Calculated properties

ScAu2Sb (P4/mmm) by r²SCAN => second-order elastic constant C$_{11}$ 141 GPa, second-order elastic constant C$_{12}$ 99.2 GPa, second-order elastic constant C$_{13}$ 90.7 GPa, second-order elastic constant C$_{33}$ 111 GPa, second-order elastic constant C$_{44}$ 24.4 GPa, second-order elastic constant C$_{66}$ 38.3 GPa
Lu3Ru (Pnma) by r²SCAN => second-order elastic constant C$_{11}$ 111 GPa, second-order elastic constant C$_{12}$ 55.1 GPa, second-order elastic constant C$_{13}$ 60.4 GPa, second-order elastic constant C$_{22}$ 119 GPa, second-order elastic constant C$_{23}$ 42.9 GPa, second-order elastic constant C$_{33}$ 114 GPa